Simulation summary

Zr2PbC MAX phase was studied in r2SCAN meta-GGA, where its σ_abs/V for a small spherical nanoparticle in water at λ = 400–700 nm equals 14 μm²/μm³ and its σ_abs/V for a small spherical nanoparticle in water at λ = 700–1350 nm equals 6.5 μm²/μm³.

Within r2SCAN meta-GGA, NiPTe (space group Pmn21) is found to have a σ_abs/V for a small spherical nanoparticle in water at λ = 400–700 nm of 12 μm²/μm³ and a σ_abs/V for a small spherical nanoparticle in water at λ = 700–1350 nm of 5.3 μm²/μm³.

Within r2SCAN meta-GGA, BaInSi (space group No. 74) is found to have a σ_abs/V for a small spherical nanoparticle in water at λ = 400–700 nm of 17 μm²/μm³ and a σ_abs/V for a small spherical nanoparticle in water at λ = 700–1350 nm of 8.9 μm²/μm³.

Within r2SCAN meta-GGA, Co2FeSi (space group No. 123) is found to have a σ_abs/V for a small spherical nanoparticle in water at λ = 400–700 nm of 12 μm²/μm³ and a σ_abs/V for a small spherical nanoparticle in water at λ = 700–1350 nm of 7.1 μm²/μm³.

Hf3Zr3RhBi2 (space group No. 189) was studied in r2SCAN meta-GGA, where its σ_abs/V for a small spherical nanoparticle in water at λ = 400–700 nm equals 15 μm²/μm³ and its σ_abs/V for a small spherical nanoparticle in water at λ = 700–1350 nm equals 4.3 μm²/μm³.

La6ScZn5 (space group No. 65) was studied in r2SCAN meta-GGA, where its σ_abs/V for a small spherical nanoparticle in water at λ = 400–700 nm equals 18 μm²/μm³ and its σ_abs/V for a small spherical nanoparticle in water at λ = 700–1350 nm equals 4.4 μm²/μm³.

YScRhPd (space group No. 216) was studied in r2SCAN meta-GGA, where its σ_abs/V for a small spherical nanoparticle in water at λ = 400–700 nm equals 26 μm²/μm³ and its σ_abs/V for a small spherical nanoparticle in water at λ = 700–1350 nm equals 7.0 μm²/μm³.

Within r2SCAN meta-GGA, BiSc2TeO8 (space group No. 65) is found to have a σ_abs/V for a small spherical nanoparticle in water at λ = 400–700 nm of 7.7 μm²/μm³ and a σ_abs/V for a small spherical nanoparticle in water at λ = 700–1350 nm of 15 μm²/μm³.

Within r2SCAN+rVV10, Y5AsTe5 (space group No. 12) is found to have a σ_abs/V for a small spherical nanoparticle in water at λ = 400–700 nm of 6.9 μm²/μm³ and a σ_abs/V for a small spherical nanoparticle in water at λ = 700–1350 nm of 14 μm²/μm³.

Ca2Rh3Al (space group No. 166) was studied in r2SCAN meta-GGA, where its σ_abs/V for a small spherical nanoparticle in water at λ = 400–700 nm equals 20 μm²/μm³ and its σ_abs/V for a small spherical nanoparticle in water at λ = 700–1350 nm equals 5.1 μm²/μm³.

Within r2SCAN meta-GGA, Ni2RhZn4 (space group No. 139) is found to have a σ_abs/V for a small spherical nanoparticle in water at λ = 400–700 nm of 24 μm²/μm³ and a σ_abs/V for a small spherical nanoparticle in water at λ = 700–1350 nm of 4.3 μm²/μm³.

Within r2SCAN meta-GGA, Mg2Ag3Ga (space group No. 10) is found to have a σ_abs/V for a small spherical nanoparticle in water at λ = 400–700 nm of 12 μm²/μm³ and a σ_abs/V for a small spherical nanoparticle in water at λ = 700–1350 nm of 3.7 μm²/μm³.

V4W5 (space group No. 12) was studied in r2SCAN meta-GGA, where its σ_abs/V for a small spherical nanoparticle in water at λ = 400–700 nm equals 11 μm²/μm³ and its σ_abs/V for a small spherical nanoparticle in water at λ = 700–1350 nm equals 4.3 μm²/μm³.

Ag5Sb3 (space group Cmmm) was studied in r2SCAN meta-GGA, where its σ_abs/V for a small spherical nanoparticle in water at λ = 400–700 nm equals 15 μm²/μm³ and its σ_abs/V for a small spherical nanoparticle in water at λ = 700–1350 nm equals 3.6 μm²/μm³.

SrIrGe (space group No. 187) was studied in r2SCAN meta-GGA, where its σ_abs/V for a small spherical nanoparticle in water at λ = 400–700 nm equals 17 μm²/μm³ and its σ_abs/V for a small spherical nanoparticle in water at λ = 700–1350 nm equals 6.4 μm²/μm³.

Zr2PdAl6 (space group P-3m1) was studied in r2SCAN meta-GGA, where its σ_abs/V for a small spherical nanoparticle in water at λ = 400–700 nm equals 12 μm²/μm³ and its σ_abs/V for a small spherical nanoparticle in water at λ = 700–1350 nm equals 4.2 μm²/μm³.

Within r2SCAN+rVV10, BaSrCuGe (space group No. 160) is found to have a σ_abs/V for a small spherical nanoparticle in water at λ = 400–700 nm of 29 μm²/μm³ and a σ_abs/V for a small spherical nanoparticle in water at λ = 700–1350 nm of 10 μm²/μm³.

Within r2SCAN meta-GGA, Sr3Ag2Sn7 (space group No. 10) is found to have a σ_abs/V for a small spherical nanoparticle in water at λ = 400–700 nm of 19 μm²/μm³ and a σ_abs/V for a small spherical nanoparticle in water at λ = 700–1350 nm of 4.0 μm²/μm³.

Hf2MoAu (space group P4/mmm) was studied in r2SCAN meta-GGA, where its σ_abs/V for a small spherical nanoparticle in water at λ = 400–700 nm equals 12 μm²/μm³ and its σ_abs/V for a small spherical nanoparticle in water at λ = 700–1350 nm equals 6.9 μm²/μm³.

CaHfCu10 (space group No. 47) was studied in r2SCAN meta-GGA, where its σ_abs/V for a small spherical nanoparticle in water at λ = 400–700 nm equals 25 μm²/μm³ and its σ_abs/V for a small spherical nanoparticle in water at λ = 700–1350 nm equals 3.4 μm²/μm³.

Within r2SCAN meta-GGA, ZrAlGe (space group No. 63) is found to have a σ_abs/V for a small spherical nanoparticle in water at λ = 400–700 nm of 10 μm²/μm³ and a σ_abs/V for a small spherical nanoparticle in water at λ = 700–1350 nm of 5.4 μm²/μm³.

ZrPdAuZn (space group No. 216) was studied in r2SCAN meta-GGA, where its σ_abs/V for a small spherical nanoparticle in water at λ = 400–700 nm equals 21 μm²/μm³ and its σ_abs/V for a small spherical nanoparticle in water at λ = 700–1350 nm equals 7.2 μm²/μm³.

Within r2SCAN meta-GGA, Sr3Pd4Ge4 (space group No. 71) is found to have a σ_abs/V for a small spherical nanoparticle in water at λ = 400–700 nm of 30 μm²/μm³ and a σ_abs/V for a small spherical nanoparticle in water at λ = 700–1350 nm of 9.2 μm²/μm³.

Within r2SCAN meta-GGA, La2AgAl6Si4 (space group No. 166) is found to have a σ_abs/V for a small spherical nanoparticle in water at λ = 400–700 nm of 11 μm²/μm³ and a σ_abs/V for a small spherical nanoparticle in water at λ = 700–1350 nm of 5.9 μm²/μm³.

Within r2SCAN meta-GGA, LaCoAl4Si2 (space group No. 123) is found to have a σ_abs/V for a small spherical nanoparticle in water at λ = 400–700 nm of 11 μm²/μm³ and a σ_abs/V for a small spherical nanoparticle in water at λ = 700–1350 nm of 4.1 μm²/μm³.

Within r2SCAN meta-GGA, GdPt3 (space group Pm-3m) is found to have a σ_abs/V for a small spherical nanoparticle in water at λ = 400–700 nm of 8.3 μm²/μm³ and a σ_abs/V for a small spherical nanoparticle in water at λ = 700–1350 nm of 5.8 μm²/μm³.

Within r2SCAN meta-GGA, Sc4SiN3 (space group No. 194) is found to have a σ_abs/V for a small spherical nanoparticle in water at λ = 400–700 nm of 22 μm²/μm³ and a σ_abs/V for a small spherical nanoparticle in water at λ = 700–1350 nm of 8.5 μm²/μm³.

Within r2SCAN meta-GGA, YMg10Ag2 (space group No. 69) is found to have a σ_abs/V for a small spherical nanoparticle in water at λ = 400–700 nm of 12 μm²/μm³ and a σ_abs/V for a small spherical nanoparticle in water at λ = 700–1350 nm of 3.8 μm²/μm³.

Within r2SCAN meta-GGA, W2Si (space group No. 70) is found to have a σ_abs/V for a small spherical nanoparticle in water at λ = 400–700 nm of 13 μm²/μm³ and a σ_abs/V for a small spherical nanoparticle in water at λ = 700–1350 nm of 4.2 μm²/μm³.

Ca2TiRh4As3 (space group No. 115) was studied in r2SCAN meta-GGA, where its σ_abs/V for a small spherical nanoparticle in water at λ = 400–700 nm equals 15 μm²/μm³ and its σ_abs/V for a small spherical nanoparticle in water at λ = 700–1350 nm equals 6.1 μm²/μm³.

ZrCo3B (space group No. 221) was studied in r2SCAN meta-GGA, where its σ_abs/V for a small spherical nanoparticle in water at λ = 400–700 nm equals 11 μm²/μm³ and its σ_abs/V for a small spherical nanoparticle in water at λ = 700–1350 nm equals 3.7 μm²/μm³.

Ba5La3Se8 (space group No. 166) was studied in r2SCAN+rVV10, where its σ_abs/V for a small spherical nanoparticle in water at λ = 400–700 nm equals 3.6 μm²/μm³ and its σ_abs/V for a small spherical nanoparticle in water at λ = 700–1350 nm equals 27 μm²/μm³.